Calculated properties

When intermetallic Sc2Ni3Zn2 (space group R-3m) is calculated with DFT-r2SCAN, the electrons per atom (filled shells, Sc 3d) is 2.1, the band centre from the Fermi level (filled shells, Sc 3d) is -2.08 eV, the electrons per atom (filled shells, Ni 3d) is 8.9, the band centre from the Fermi level (filled shells, Ni 3d) is -1.89 eV, the electrons per atom (filled shells, Zn 3d) is 10 and the band centre from the Fermi level (filled shells, Zn 3d) is -7.20 eV.